Simulation summary

Dy6SbO12 (#148)
functional: r²SCAN
cell volume V (hexagonal axes): 771.8 Å³
number of formula units Z: 3